DFT results

Within PBEsol+DMFT, TiIrSi (P-6m2) is found to have a coefficient of the T-linear term in the electronic heat capacity of 6.690 mJ/(mol K²).

ZnCuIr₂Ba₄ (P-6m2) was studied in r²SCAN+rVV10, where its energy above the hull (EAH) equals 16 meV atom⁻¹, its E_coh per atom equals 3.95 eV atom⁻¹, its DOS at E_F equals 0.72 per eV per atom, its band-structure Sommerfeld coefficient γ_band equals 13.52 mJ/(mol K²), its mass density equals 6.26 g/cc and its formation energy per atom including spin-orbit coupling equals -0.195 eV atom⁻¹.

A (100) film of Ir2CoNi (about 7 Å thick, with Pt for the outermost Co) was studied in PBEsol+DMFT, where its coefficient of the T-linear term in the electronic heat capacity equals 16.692 mJ/(mol K²).

Within r2SCAN meta-GGA, Fe₂Si (P-3m1) is found to have a vib. entropy (50 K) of 1.2 J/(mol K), a vib. entropy (100 K) of 10.2 J/(mol K), a vib. entropy (200 K) of 37.8 J/(mol K), a vib. entropy (298 K) of 61.5 J/(mol K), a vib. entropy (600 K) of 109.5 J/(mol K) and a vib. entropy (1000 K) of 146.7 J/(mol K).

Within r2SCAN meta-GGA, Mo₃W₅Ta (P-1) is found to have an energy above the hull (EAH) of 17 meV atom⁻¹, an E_coh per atom of 7.24 eV atom⁻¹, a DOS at E_F of 0.37 per eV per atom, a band-structure Sommerfeld coefficient γ_band of 7.83 mJ/(mol K²), a mass density of 15.99 g/cc and a formation energy per atom including spin-orbit coupling of -0.046 eV atom⁻¹.

Within r2SCAN meta-GGA, HfSc₂C₂ (R-3m) is found to have an energy above the hull (EAH) of 7 meV atom⁻¹, an E_coh per atom of 6.70 eV atom⁻¹, a DOS at E_F of 0.41 per eV per atom, a band-structure Sommerfeld coefficient γ_band of 4.80 mJ/(mol K²), a mass density of 6.11 g/cc and a formation energy per atom including spin-orbit coupling of -0.774 eV atom⁻¹.

Within PBEsol+DMFT, CuCoTi₄ (P4/mmm) (+0.5% biaxial strain parallel to (110)) is found to have a coefficient of the T-linear term in the electronic heat capacity of 13.614 mJ/(mol K²).

InPd₃ (Pmm2) was studied in PBEsol+DMFT, where its coefficient of the T-linear term in the electronic heat capacity equals 2.884 mJ/(mol K²).

RhCo₂V (P4/mmm) was studied in r2SCAN meta-GGA, where its energy above the hull (EAH) equals 43 meV atom⁻¹, its E_coh per atom equals 5.07 eV atom⁻¹, its DOS at E_F equals 0.58 per eV per atom, its band-structure Sommerfeld coefficient γ_band equals 5.48 mJ/(mol K²) and its mass density equals 9.36 g/cc.

Within r²SCAN+rVV10, RbEuSiS4 (P212121) is found to have a constant-volume heat capacity at 50 K of 54.6 J/(mol K), a constant-volume heat capacity at 100 K of 100.1 J/(mol K), a constant-volume heat capacity at 200 K of 140.0 J/(mol K), a constant-volume heat capacity at 298 K of 156.1 J/(mol K), a constant-volume heat capacity at 600 K of 169.4 J/(mol K) and a constant-volume heat capacity at 1000 K of 172.9 J/(mol K).

Within r2SCAN meta-GGA, Pd is found to have a mass-specific heat capacity at 300 K of 0.241 J g⁻¹ K⁻¹ and a molar electronic heat capacity C_e of 1.1 J/(mol K).

Within r2SCAN meta-GGA, BaPtAg (P-6m2) is found to have an energy above the hull (EAH) of 92 meV atom⁻¹, an E_coh per atom of 4.04 eV atom⁻¹, a DOS at E_F of 0.32 per eV per atom, a band-structure Sommerfeld coefficient γ_band of 2.28 mJ/(mol K²), a mass density of 8.92 g/cc and a formation energy per atom including spin-orbit coupling of -0.473 eV atom⁻¹.

ZnMg₃O₄ (Cm) was studied in a learned potential, harmonic, on a structure that the potential relaxed and DFT didn't, where its edge ratio ν_high/ν_low of the lowest-lying vibrational band gap predicted by an ML potential (1 for a gapless spectrum) equals 1, its ZPE (MLIP) equals 73.1 meV atom⁻¹ and its vibrational entropy at 298 K by a learned potential equals 128.0 J/(mol K).

Within r2SCAN meta-GGA, hexagonal WSi₂ is found to have a wavenumber of the lowest-lying optical phonon at the Brillouin zone centre (negative if imaginary) of 161.5 cm⁻¹, a coefficient of linear expansion at 300 K averaged over the three principal axes of 6.898 ×10⁻⁶ K⁻¹, a linear thermal expansion coefficient perpendicular to the c axis at 300 K of 7.827 ×10⁻⁶ K⁻¹, an α_c at 300 K of 5.040 ×10⁻⁶ K⁻¹, a Grüneisen constant γ at 300 K of 1.856 and a C_p at 300 K of 64.59 J/(mol K). When WSi2 (I4/mmm) is measured, the heat capacity is 15.35 cal/(mol K) (293 K). When WSi2 (tetragonal, I4/mmm) is measured, the linear thermal expansion coefficient is 7.9 10⁻⁶/K, the linear thermal expansion coefficient is 7.5 10⁻⁶/K (single crystal, in the basal plane, 293 to 1073 K) and the linear thermal expansion coefficient is 9.7 10⁻⁶/K (single crystal, along c, 293 to 1073 K).

FeCrY₂ (R3m) was studied in r2SCAN meta-GGA, where its energy above the hull (EAH) equals 227 meV atom⁻¹, its E_coh per atom equals 3.88 eV atom⁻¹, its DOS at E_F equals 0.87 per eV per atom, its band-structure Sommerfeld coefficient γ_band equals 8.20 mJ/(mol K²) and its mass density equals 4.88 g/cc.

ZnMg₂Te₃ (Cc) was studied in r²SCAN+rVV10, where its vib. entropy (50 K) equals 40.8 J/(mol K), its vib. entropy (100 K) equals 96.0 J/(mol K), its vib. entropy (200 K) equals 178.2 J/(mol K), its vib. entropy (298 K) equals 233.4 J/(mol K), its vib. entropy (600 K) equals 334.8 J/(mol K) and its vib. entropy (1000 K) equals 411.0 J/(mol K).